DFT results

MACE-MPA-0 (machine-learned potential) gives CdSiO₃ (R3̄c, No. 167) a volume of the unit cell (hexagonal axes) of 285.4 Å³, a number of atoms in the cell of 30 and a volume per atom of 9.514 Å³.
PBE+D3(BJ) gives Sn₂SSe₃ (P3m1, No. 156) a volume of the unit cell of 148.8 Å³, a number of formula units Z of 1 and a volume per atom of 24.80 Å³.
r2SCAN+rVV10 predicts that CdAt₃ (C2, No. 5) has a volume of the unit cell of 702.7 Å³ and a number of formula units Z of 4.
GGA-PBEsol gives LuYIr₂ (Fm3̄m, No. 225) a volume of the unit cell (16 atoms) of 300.5 Å³.
r2SCAN+U predicts that Fe2VO5 (C2/c) has a volume of the unit cell (32 atoms) of 393.0 Å³.
r²SCAN gives TaFePd₁₄ (P4/mmm, No. 123) a volume of the unit cell (16 atoms) of 238.4 Å³.
SevenNet-l3i5 (machine-learned potential) gives Pt₄AuSn (P2₁/m, No. 11) a volume of the unit cell (Z = 2) of 202.1 Å³.
SevenNet-l3i5 (machine-learned potential) gives Mn₃FeP₄ (Pm, No. 6) a volume of the unit cell (Z = 1) of 94.46 Å³.